Calculations on RbIBr2 (R-3m) (-1.2% uniaxial strain along [0001]) with r2SCANh+SOC yield a calculated smallest direct gap of 2.978 eV.

Calculations on the rubidium manganese zirconium sulfide Rb2MnZr3S8 (R3m, rhombohedral) with r2SCAN+rVV10 yield a magnetic moment of 0.00 μB per atom.

With r2SCAN+rVV10, we obtain for the rubidium europium mercury selenide RbEuHgSe3 (Cmcm, orthorhombic) a mean atoms-in-molecules (AIM) basin volume for Rb of 28.2 Å³, a mean atoms-in-molecules (AIM) basin volume for Eu of 18.7 Å³, a mean atoms-in-molecules (AIM) basin volume for Hg of 24.6 Å³ and a mean atoms-in-molecules (AIM) basin volume for Se of 36.5 Å³.

Calculations on Cd3ZnS2Te2 (R3m, rhombohedral) (biaxial ε∥ = +0.5%, (0001) plane) with HSE yield a lattice constant a of 4.346 angstrom, a lattice parameter c of 42.30 angstrom, a crystallographic density Dx of 5.199 g/cc, a mean nearest-neighbor separation of 2.553 angstrom, a smallest first-neighbour distance of cadmium of 2.534 angstrom and a largest Cd–ligand distance in the first coordination shell of 2.836 angstrom.

Calculations on LaMgZn2 intermetallic (Amm2, orthorhombic) with GGA-PBEsol yield a D(E) averaged from about 0.2 eV below to about 0.2 eV above EF of 0.546 states/eV per atom, a ⟨vF⟩ of 3.752 10⁵ m/s, a polycrystalline shear modulus in the Voigt-Reuss-Hill approximation of 15.06 GPa, a modulus of elasticity (Hill average) of 40.50 GPa, an orientationally averaged unscreened plasma frequency of 3.269 eV and a directionally averaged resistivity–mean free path product of 21.13 10⁻¹⁶ Ω m².

With r2SCAN + spin-orbit coupling, we obtain for hole transport in Rb2ScSi4O10F (I4/m, tetragonal) a peak thermoelectric power factor per relaxation time at 300 K of 8.9 ×10¹⁰ W/(m K² s), a peak thermoelectric power factor per relaxation time at 600 K of 10 ×10¹⁰ W/(m K² s) and a peak thermoelectric power factor per relaxation time at 900 K of 9.8 ×10¹⁰ W/(m K² s).

With SevenNet-0 (machine-learned potential), we obtain for CsKSb2O4 (C2, monoclinic) a ΔHf of -1.55 eV atom⁻¹.

Calculations on the cesium thallium neptunium chloride Cs3Tl2NpCl9 (P-3m1, trigonal) with r2SCAN+rVV10 yield an atomic volume of 37.9 A^3/atom.